Simulation summary

## wurtzite CdSe [P63mc], electrons
r2SCAN + SOC results
Seebeck coefficient at 900 K (doping 1e+18 per cm³): -355 μV/K
Seebeck coefficient at 900 K (doping 1e+19 per cm³): -174 μV/K

## hcp nickel [#194], +3% shear strain between [1-100] and [11-20]
HSE12 results
lowest optical phonon at the zone centre (negative if imaginary): 124.4 cm⁻¹